{"formula": "CSi2ThV2", "sg": "P4/mmm", "xc": "r²SCAN", "⟨q_Bader⟩(Th) [e]": 1.82, "⟨q_Bader⟩(V) [e]": 1.08, "⟨q_Bader⟩(Si) [e]": -1.13, "⟨q_Bader⟩(C) [e]": -1.72}
{"formula": "Sr2Zn(BO3)2", "sg": "C2/m", "xc": "r²SCAN", "electron effective mass m* [m_e]": 0.49}